When CuInGeSe4 in No. 82 is calculated with r2SCAN with spin–orbit coupling (remark: The undoped crystal's own electrons and holes change the coefficient by 10 μV/K or more up to 10¹⁸ per cm³ at 900 K, and the second set's often at heavier doping and lower temperature too. Those values hang on the gap, and on giving electrons and holes the same relaxation time. r2SCAN usually makes a gap too narrow. HSE06 gives these bands a gap of 1.64 eV), the undoped carriers of each sign (600 K) is 1.5e+15 per cm³ and the undoped carriers of each sign (900 K) is 1.1e+17 per cm³.
We ran r2SCAN with spin–orbit coupling on Cu2InGaS4 in I-4 (remark: The undoped crystal's own electrons and holes change the coefficient by 10 μV/K or more up to 10¹⁹ per cm³ at 900 K, and the second set's often at heavier doping and lower temperature too. Those values hang on the gap, and on giving electrons and holes the same relaxation time. r2SCAN usually makes a gap too narrow. HSE06 gives these bands a gap of 1.67 eV) and found that its undoped carriers of each sign (600 K) is 1.6e+16 per cm³ and its undoped carriers of each sign (900 K) is 4.4e+17 per cm³.